First-principles data

InIr2Mg4Sn in P-6m2 | r²SCAN | formation energy relative to the convex hull 12 meV atom⁻¹ | cohesive energy 3.75 eV/atom | electronic density of states at the Fermi level N(E_F) 0.58 per eV per atom | bare electronic specific heat coefficient γ 11.04 mJ/(mol K²) | crystal density 7.74 g/cm3 | SOC-corrected formation energy -0.396 eV/atom
dhcp Y in P63/mmc | r²SCAN | formation energy relative to the convex hull 31 meV atom⁻¹ | cohesive energy 4.09 eV/atom | electronic density of states at the Fermi level N(E_F) 1.33 per eV per atom | bare electronic specific heat coefficient γ 3.14 mJ/(mol K²) | crystal density 4.39 g/cm3; vs expt.: Y (hcp, P63/mmc): density 4.469 g/cm³ (300 K); Y (hexagonal, P63/mmc): cohesive energy 4.38 eV per atom; Y (α, P63/mmc): Sommerfeld coefficient 7.878 mJ/(mol K²)
FePt6Zn5 in Immm | r²SCAN | formation energy relative to the convex hull 12 meV atom⁻¹ | cohesive energy 4.41 eV/atom | electronic density of states at the Fermi level N(E_F) 0.26 per eV per atom | bare electronic specific heat coefficient γ 7.3 mJ/(mol K²) | crystal density 15.19 g/cm3 | SOC-corrected formation energy -0.543 eV/atom
GaPt2Sc2 in C2/c | r²SCAN | formation energy relative to the convex hull 76 meV atom⁻¹ | cohesive energy 5.59 eV/atom | electronic density of states at the Fermi level N(E_F) 0.56 per eV per atom | bare electronic specific heat coefficient γ 6.55 mJ/(mol K²) | crystal density 10.17 g/cm3 | SOC-corrected formation energy -1.132 eV/atom
Ca4In5Pt2 in P2/m | r²SCAN | formation energy relative to the convex hull 116 meV atom⁻¹ | cohesive energy 3.55 eV/atom | electronic density of states at the Fermi level N(E_F) 0.47 per eV per atom | bare electronic specific heat coefficient γ 12.2 mJ/(mol K²) | crystal density 6.65 g/cm3 | SOC-corrected formation energy -0.653 eV/atom
MoAl in P4/nmm | r²SCAN | formation energy relative to the convex hull 67 meV atom⁻¹ | cohesive energy 4.86 eV/atom | electronic density of states at the Fermi level N(E_F) 0.43 per eV per atom | bare electronic specific heat coefficient γ 2.00 mJ/(mol K²) | crystal density 6.70 g/cm3
CGaSc2Zr in P4/mmm | r²SCAN | formation energy relative to the convex hull 41 meV atom⁻¹ | cohesive energy 5.58 eV/atom | electronic density of states at the Fermi level N(E_F) 0.37 per eV per atom | bare electronic specific heat coefficient γ 4.40 mJ/(mol K²) | crystal density 4.89 g/cm3
Y4TeSe3 in P63/mmc | r2SCAN+rVV10 | formation energy relative to the convex hull 5 meV atom⁻¹ | cohesive energy 5.44 eV/atom | electronic density of states at the Fermi level N(E_F) 0.37 per eV per atom | bare electronic specific heat coefficient γ 6.96 mJ/(mol K²) | crystal density 6.00 g/cm3 | SOC-corrected formation energy -1.937 eV/atom
InN3Sc4 in P6_3/mmc | r²SCAN | formation energy relative to the convex hull 0.0 meV atom⁻¹ | cohesive energy 5.89 eV/atom | electronic density of states at the Fermi level N(E_F) 0.24 per eV per atom | bare electronic specific heat coefficient γ 4.48 mJ/(mol K²) | crystal density 4.93 g/cm3
Cl5La4Ru in C2/m | r2SCAN+rVV10 | formation energy relative to the convex hull 44 meV atom⁻¹ | cohesive energy 5.03 eV/atom | electronic density of states at the Fermi level N(E_F) 0.21 per eV per atom | bare electronic specific heat coefficient γ 4.9 mJ/(mol K²) | crystal density 4.75 g/cm3
Ca2In3Sn4 in C2/m | r²SCAN | formation energy relative to the convex hull 85 meV atom⁻¹ | cohesive energy 3.02 eV/atom | electronic density of states at the Fermi level N(E_F) 0.37 per eV per atom | bare electronic specific heat coefficient γ 7.74 mJ/(mol K²) | crystal density 6.14 g/cm3 | SOC-corrected formation energy -0.303 eV/atom
In2Y in Imma | r²SCAN | formation energy relative to the convex hull 30 meV atom⁻¹ | cohesive energy 3.53 eV/atom | electronic density of states at the Fermi level N(E_F) 0.58 per eV per atom | bare electronic specific heat coefficient γ 4.08 mJ/(mol K²) | crystal density 6.88 g/cm3